crystal  space group  case  method  remark  Seebeck coefficient S at T = 600 K and doping concentration 1e+18 cm⁻³ [uV/K]  Seebeck coefficient S at T = 600 K and doping concentration 1e+19 cm⁻³ [uV/K]  Seebeck coefficient S at T = 600 K and doping concentration 1e+20 cm⁻³ [uV/K]  Seebeck coefficient S at T = 600 K and doping concentration 1e+21 cm⁻³ [uV/K]
orthorhombic mercury cadmium sulfide (Hg2CdS3)  Cmc2_1  hole carriers  r2SCAN + spin-orbit coupling  The undoped crystal's own electrons and holes change the coefficient by 10 μV/K or more up to 10¹⁸ per cm³ at 600 K and up to 10¹⁹ at 900 K, and the second set's often at heavier doping and lower temperature too. Those values, of which some even have their sign reversed, hang on the gap, and on giving electrons and holes the same relaxation time. r2SCAN usually makes a gap too narrow. HSE06 gives these bands a gap of 1.02 eV  258  449  265  107
monoclinic yttrium scandium nitride (Y5ScN6)  C2/m  free carriers (electrons)  HSE06 + spin-orbit coupling  -  -535  -338  -156  -42
K2SO4  Pnma  holes  HSE06 + spin-orbit coupling  The holes are so heavy that they may hop rather than move in bands, which the calculation assumes  842  644  446  252
Cu3ScS3  R-3  holes  HSE06 + spin-orbit coupling  -  661  463  275  106
RbNdSe2  R-3m  electrons  hybrid DFT (HSE06)  -  -618  -421  -229  -80
alpha-cristobalite AlPO4  -  hole carriers  r2SCAN + spin-orbit coupling  -  784  586  390  212
rhombohedral zinc indium aluminum oxide (Zn3InAlO6)  R3m  hole carriers  r2SCAN + spin-orbit coupling  -  698  500  302  113
berndtite (SnS2)  P-3m1  hole carriers  r2SCAN + spin-orbit coupling  -  774  576  379  198